r²SCAN+rVV10 run on barium copper tin sulfide BaCu₂SnS₄ (space group P3₁21, No. 152), (11-21) face (remark: may be polar) finished: surface energy = 0.71 J/m²
r²SCAN+rVV10 run on (100) Ir₂GeTe surface (space group Pmc2₁, No. 26) finished: surface energy = 1.13 J/m²
LDA run on (11-20) Ti₄InC₂P surface (space group P-6m2, No. 187), slab thickness = 6.2 Å (remark: doubtful: it includes the strain energy of another functional's geometry) finished: surface energy = 2.54 J/m²
r2SCAN run on Ir3PtZnGa3 (space group P4mm), (103) surface finished: surface energy = 1.38 J/m²
r2SCAN run on scandium chromium nitride ScCrN₂ (space group R-3m, No. 166), (10-11) face, half a layer of Sc termination above N finished: surface energy = 2.70 J/m²
LDA run on LaYBi (space group P4/nmm), (100) surface, 9.2 Å film (remark: doubtful: it includes the strain energy of another functional's geometry) finished: surface energy = 1.10 J/m²
r2SCAN run on yttrium cobalt silicide Y₂Co₃Si₅ (space group C2/c, No. 15), (010) face finished: surface energy = 1.49 J/m²
r2SCAN run on Bi2Sn2Te5 (space group P-3m1), (0001) surface finished: surface energy = 0.04 J/m²